Calculated properties

Compound  Space group  Method  Result
ZnSc$_8$Ti$_9$N$_{18}$  No. 162  r2SCAN  volume of the conventional unit cell (36 atoms) 369.0 Å³
In2AsP3O12  P63  r2SCAN  unit cell volume (Z = 2) 477.0 Å³
SnGeSiN4  Pm  PBE  cell volume (14 atoms) 183.6 Å³
InGa$_3$P$_2$As$_2$  No. 8  r2SCAN  unit-cell volume 364.6 Å³; number of formula units Z 2
Mo$_2$ZrCN$_2$  No. 156  r2SCAN  volume of the conventional unit cell 65.35 Å³; number of atoms in the cell 6; volume per atom 10.89 Å³
TaNbC$_2$  No. 12  PBEsol  volume of the unit cell 263.7 Å³; number of atoms in the cell 24
Sn$_4$O$_7$  No. 14  r2SCAN  cell volume V (Z = 4) 587.0 Å³
AgPbF8  P21/c  PBE  volume of the unit cell 359.6 Å³; number of atoms in the cell 20; volume per atom 17.98 Å³
NiAu$_5$Ag$_2$  No. 139  r2SCAN+rVV10  unit cell volume 260.4 Å³; number of formula units Z 2; volume per atom 16.27 Å³
Gd$_4$Sc$_5$Ag$_5$Ge$_8$  No. 71  PBE+U  cell volume 922.2 Å³; number of formula units Z 2
CsRbPt$_3$S$_4$  No. 42  PBE  unit cell volume (Z = 4) 1019 Å³
Na$_2$TiSnF$_8$  No. 65  r2SCAN  unit-cell volume 355.4 Å³; number of atoms in the cell 24
Y$_2$AlC  No. 166  r2SCAN  unit cell volume (hexagonal axes) 262.9 Å³; number of formula units Z 3; volume per atom 21.91 Å³
Cu$_2$HgTiTe$_4$  No. 121  r2SCAN  unit-cell volume 463.0 Å³; number of formula units Z 2
Rh2VSn  Fm-3m  r2SCAN  cell volume (Z = 4) 246.7 Å³
V$_4$GaC$_2$As  No. 187  PET-OMAD-S (machine-learned potential)  volume of the unit cell (8 atoms) 92.67 Å³
MgSiSbAs  No. 24  PBEsol  unit cell volume 421.8 Å³; number of formula units Z 4
W$_2$PtAl$_3$  No. 166  r2SCAN  cell volume V (hexagonal axes) 263.1 Å³; number of formula units Z 3; volume per atom 14.62 Å³
Cd$_3$HgSe$_4$  No. 156  PBEsol  unit-cell volume 227.6 Å³; number of formula units Z 1
Cs2Rb2NaAg3S4  Fmm2  r2SCAN  conventional cell volume (48 atoms) 1316 Å³; volume per atom 27.42 Å³
Al$_2$GaSb$_3$  No. 146  HSE06  cell volume (hexagonal axes, Z = 6) 1052 Å³
rock-salt YSe  Fm-3m  PBEsol  volume of the conventional unit cell (Z = 4) 184.4 Å³
NiGe2  I4/mmm  SevenNet-0 (machine-learned potential)  volume of the unit cell 92.48 Å³; number of formula units Z 2
InAl$_2$P$_2$As  No. 119  PBEsol+D3(BJ)  unit cell volume 266.9 Å³; number of atoms in the cell 12